First-principles data

Task: estimate the PBEsol result for Ba2CeTiO6 [P4/mmm].
Answer: cell volume V 148.5 Å³ and number of formula units Z 1

Q: What does PBEsol give for CdGa2SnAs4 [I-42m]?
A: The volume of the conventional unit cell is 405.8 Å³ and the number of formula units Z is 2.

Task: estimate the r2SCAN result for barite-type potassium perchlorate.
Answer: unit cell volume 358.6 Å³ and number of formula units Z 4

Task: estimate the r2SCAN result for D019 WIr3.
Answer: unit-cell volume (8 atoms) 116.2 Å³

Task: estimate the SevenNet-0 (machine-learned potential) result for BiAl3O6 [C2].
Answer: unit cell volume (Z = 2) 283.6 Å³ and volume per atom 14.18 Å³

Task: estimate the r2SCAN+D3(BJ) result for NbW3S7Te [P3m1].
Answer: cell volume (12 atoms) 229.4 Å³

Task: estimate the PBEsol result for NaBeP [P4/nmm].
Answer: unit cell volume 93.24 Å³, number of atoms in the cell 6 and volume per atom 15.54 Å³

Q: What does r2SCAN+rVV10 give for Mg2PbBi2 [P-3m1]?
A: The cell volume V (Z = 1) is 153.6 Å³.

Task: estimate the r2SCAN+U result for Cu2MoO4 [I41/amd].
Answer: volume of the conventional unit cell 407.1 Å³ and number of formula units Z 4

Task: estimate the r2SCAN+rVV10 result for KNaPbPt2Ir4B7N7Te12 [P1].
Answer: unit-cell volume (35 atoms) 753.2 Å³ and volume per atom 21.52 Å³

Q: What does r2SCAN-L give for ThSi [Pnma]?
A: The unit cell volume (Z = 4) is 195.5 Å³.

Q: What does PET-OMAD-S+D3(BJ) (machine-learned potential) give for AgCuIn2S2Te2 [C2]?
A: The conventional cell volume is 408.3 Å³ and the number of atoms in the cell is 16.

Q: What does r2SCAN give for Mg3Zn2Te5 [I-4m2]?
A: The unit cell volume is 633.4 Å³, the number of atoms in the cell is 20 and the volume per atom is 31.67 Å³.

Q: What does r2SCAN give for Lu4Zr3O12 [R3]?
A: The cell volume (hexagonal axes) is 718.8 Å³, the number of atoms in the cell is 57 and the volume per atom is 12.61 Å³.

Task: estimate the r2SCAN result for dinickel boride (Ni2B) [Cmce].
Answer: conventional cell volume (24 atoms) 215.0 Å³

Task: estimate the r2SCAN result for OsTeSe [Pca21].
Answer: volume of the unit cell 240.4 Å³ and number of formula units Z 4